{"compound": "Au1 Co2 La1", "space_group": "R3m, rhombohedral", "method": "BLYP", "net magnetic moment μ [μB/atom]": 0.64}
{"compound": "As1 Ca4 O1 Sb1 (110)", "space_group": "I4mm, tetragonal", "system": "top layer a half layer of Ca, then Ca2SbAsO", "method": "r²SCAN", "surface relaxation Δz of the outer Ca atoms (relative to the slab center, outward positive) [Å]": -0.28}
{"compound": "In4 Y1", "space_group": "Imma, orthorhombic", "method": "r²SCAN", "real relative permittivity (n² − k²) at 633 nm": -20, "imaginary permittivity ε″ at 633 nm": 30}
{"compound": "LaIrCuGa2", "space_group": "P4/nmm", "method": "r²SCAN", "ratio of absorption cross-section to particle volume for a small sphere suspended in water at wavelengths of 400 to 700 nm [μm²/μm³]": 19, "ratio of absorption cross-section to particle volume for a small sphere suspended in water at wavelengths of 700 to 1350 nm [μm²/μm³]": 5.6}
{"compound": "Zr3Fe3GaGe2", "space_group": "P-62m", "method": "r²SCAN + spin-orbit coupling", "orbital magnetic moment of zirconium with spins along the a axis [μ_B]": -0.001, "orbital magnetic moment of iron with spins along the a axis [μ_B]": 0.068, "Fe orbital magnetic moment (spin quantization axis along [120]) [μ_B]": 0.067}
{"compound": "MgCu2-type YbFe2", "method": "r²SCAN", "imaginary part of the interband dielectric function at 0.5 eV": 104, "imaginary part of the interband dielectric function at 0.75 eV": 63, "imaginary part of the interband dielectric function at 1 eV": 45, "imaginary part of the interband dielectric function at 1.25 eV": 35, "imaginary part of the interband dielectric function at 1.5 eV": 27, "imaginary part of the interband dielectric function at 2 eV": 22}
{"compound": "D022 TaAl3", "method": "SCAN", "cell length a [Å]": 3.823, "cell parameter along the c axis [Å]": 8.470, "experiment": "a = 5.433 Å (D0_22 type, larger face-centred cell)"}
{"compound": "Bi1 Ni1 Pt6", "space_group": "P4/mmm, tetragonal", "method": "HSE03", "remark": "doubtful; without LO-TO splitting", "highest-frequency Γ mode without LO–TO splitting [cm-1]": 187}